First-principles data

According to r2SCAN+rVV10, FrTaSiS<sub>5</sub> (P-1) has a m<sub>h</sub>* (10° from c) of 0.57 mₑ, a valence-band hole effective mass at an angle of 9° to a of 3.2 mₑ and a hole mass 3° off the (010) normal of 11 mₑ. According to DFT (r2SCAN), Sr<sub>4</sub>Nb<sub>2</sub>O<sub>9</sub> (P6<sub>3</sub>/m) has an effective hole mass parallel to the ab plane of 3.9 mₑ and a hole eff. mass (c direction) of 18 mₑ. According to DFT (r2SCAN), Sr<sub>3</sub>GaHO<sub>4</sub> (I4/mcm) has an effective hole mass parallel to the ab plane of 1.3 mₑ and a hole eff. mass (c direction) of 1.4 mₑ. At the r2SCAN+rVV10 level, USn<sub>2</sub>Cl<sub>8</sub> (C2/m) shows a m*<sub>h</sub>,b of 3.0 mₑ. At the r2SCAN+rVV10 level, GaPSe<sub>2</sub>S<sub>2</sub> (P222) shows a m<sub>h</sub>* along a of 0.83 mₑ, a hole eff. mass (c direction) of 1.8 mₑ and a m*<sub>h</sub>,b of 2.4 mₑ. According to r2SCAN+U, BaTi4O6 (Pmm2) has a hole eff. mass (c direction) of 0.89 mₑ, a m*<sub>h</sub>,b of 1.7 mₑ and a m<sub>h</sub>* along a of 2.5 mₑ. At the r2SCAN+rVV10 level, C<sub>20</sub>H<sub>20</sub>N<sub>4</sub> (P-1) shows a hole effective mass at 23° from [01−1] of 13 mₑ, a hole effective mass at 11° from [011] of 14 mₑ and a m<sub>h</sub>* (19° from a*) of 31 mₑ. According to r2SCAN+U, Mn2O(PO4) (P-1) has a hole effective mass at 12° from [1−10] of 2.1 mₑ, a hole effective mass at 25° from [111] of 4.4 mₑ and a hole effective mass at 15° from [10−1] of 18 mₑ.